Simulation summary

Q: What does r²SCAN give for tetragonal Zn2MgCa7 (space group I4/mmm)?
A: The μ_0M_s is 0.089 T and the electron spin polarisation at εF is -9 %.

Q: What does r²SCAN give for hexagonal PdCrP (space group P-62m)?
A: The μ_0M_s is 0.87 T and the electron spin polarisation at εF is -4 %.

Task: estimate the r²SCAN result for orthorhombic Fe6MnTi5 (space group Immm).
Answer: μ_0M_s 0.60 T and electron spin polarisation at εF -37 %

Q: What does r²SCAN give for Sc2Cr4Ni3C3 (space group C2/c)?
A: The μ_0M_s is 0.57 T and the electron spin polarisation at εF is 12 %.

Q: What does r²SCAN give for Hf6FeGe2 (space group P-62m)?
A: The μ_0M_s is 0.18 T and the electron spin polarisation at εF is -24 %.

Q: What does r²SCAN give for tetragonal FeMn4V3 (space group P4/mmm)?
A: The μ_0M_s is 0.76 T and the electron spin polarisation at εF is -34 %.

Q: What does r²SCAN give for MnCo3Zn2 (space group Cmmm)?
A: The μ_0M_s is 1.22 T and the electron spin polarisation at εF is -45 %.

Task: estimate the r2SCAN+U result for α-Mn2V2O7 (space group P-1).
Answer: μ_0M_s 0.83 T

Q: What does r²SCAN give for YSc4 (space group I4/mmm)?
A: The μ_0M_s is 0.088 T and the electron spin polarisation at εF is 7 %.

Task: estimate the r²SCAN result for monoclinic Pt8Rh2Fe (space group C2/m).
Answer: μ_0M_s 0.53 T and electron spin polarisation at εF 8 %

Task: estimate the r2SCAN+U result for monoclinic Ta2NiZn2O8 (space group C2/c).
Answer: μ_0M_s 0.16 T

Q: What does r²SCAN give for cubic InCa3O (space group Pm-3m)?
A: The μ_0M_s is 0.031 T and the electron spin polarisation at εF is 9 %.

Task: estimate the r2SCAN+rVV10 result for monoclinic PuAc2K3S6 (space group C2/m).
Answer: μ_0M_s 0.17 T

Task: estimate the r2SCAN+rVV10 result for triclinic C14H32B2CoO18 (space group P-1).
Answer: μ_0M_s 0.062 T

Q: What does r²SCAN give for cubic InNi4Zr (space group F-43m)?
A: The μ_0M_s is 0.033 T and the electron spin polarisation at εF is 19 %.

Task: estimate the r2SCAN+U result for triclinic Tc2FeTlO8 (space group P-1).
Answer: μ_0M_s 0.17 T and electron spin polarisation at εF -100 %